DFT results

According to HSE06 hybrid DFT, the (010) surface of CsTaB2O6 (Pmn21) (ending in O over Cs and Ta, from the bulk band edges) has a VBM depth below vacuum of 6.6 eV. According to r2SCAN meta-GGA, the (110) facet of calcium zinc chromium nitride (Ca2ZnCrN4) (Pmn21) (terminated by Zn over N, from the bulk band edges) has a VBM depth below vacuum of 3.7 eV. According to r2SCAN meta-GGA, the (131) facet of barium strontium oxide (BaSr5O6) (C2/m) (terminated by BaSr5O6 over BaSr5O6, from the bulk band edges) has a VBM depth below vacuum of 3.8 eV. At the HSE06 hybrid DFT level, the (31-2) facet of magnesium nickel oxide (Mg4NiO5) (C2/m) (terminated by Mg4NiO5 over Mg4NiO5, from the bulk band edges) shows a VBM depth below vacuum of 5.5 eV. According to HSE06 hybrid DFT, a (110)-oriented InAgSeS surface (Cc) (terminated by Ag over Se, from the bulk band edges) has a VBM depth below vacuum of 6.1 eV. According to HISS, the (001) facet of barium hafnium selenide (BaHfSe3) (Cmcm) (thickness t = 10.4 Å) has a VBM depth below vacuum of 5.4 eV. According to r²SCAN+U, the (100) facet of barium yttrium nickel oxide (BaY2NiO5) (Immm) (terminated by BaY2NiO5 over BaY2NiO5, from the bulk band edges) has a VBM depth below vacuum of 4.0 eV. According to HSE06 hybrid DFT, a (001)-oriented C14H6K2O18Tb2 surface (P-1) (terminated by K over O, from the bulk band edges) (remark: 4f levels left out) has a VBM depth below vacuum of 7.5 eV. According to HSE06 hybrid DFT, the (011) facet of zinc nickel oxide (ZnNi4O5) (Immm) (terminated by half a plane of Zn over O, from the bulk band edges) has a VBM depth below vacuum of 5.5 eV. At the r²SCAN+rVV10 level, the (021) surface of C14H18O12S2Zn (P-1) (ending in O over 3 H, from the bulk band edges) shows a VBM depth below vacuum of 6.2 eV. At the r2SCAN meta-GGA level, the (02-21) facet of strontium europium rhodium oxide (Sr3EuRhO6) (R-3c) (terminated by O (out of SrEuO2) over O, Sr2Rh, O, O and SrEuO2, from the bulk band edges) shows a VBM depth below vacuum of 3.7 eV. According to r²SCAN+rVV10, the (33-1) facet of magnesium cadmium selenide (Mg2CdSe3) (Cc) (terminated by Mg2CdSe3 over Mg2CdSe3, from the bulk band edges) has a VBM depth below vacuum of 6.4 eV. According to r2SCAN meta-GGA, the (101) surface of VCoSi (Pnma) (ending in VSi over V, from the bulk band edges) has a VBM depth below vacuum of 4.3 eV. According to DFT-LDA, a (010)-oriented Sn2Pb3S2Te3 surface (Cm) (thickness t = 4.4 Å) has a VBM depth below vacuum of 4.9 eV. At the HSE06 hybrid DFT level, a (100)-oriented olivine-type Ca2GeS4 surface (terminated by Ca over 2 S, from the bulk band edges) shows a VBM depth below vacuum of 7.3 eV. At the HSE06 hybrid DFT level, the (11-20) facet of barium tin oxide (BaSnO3) (R-3) (thickness t = 8.5 Å) shows a VBM depth below vacuum of 6.4 eV. When BaSnO3 (Pm-3m) is measured, the surface ionisation energy is 7.01 eV.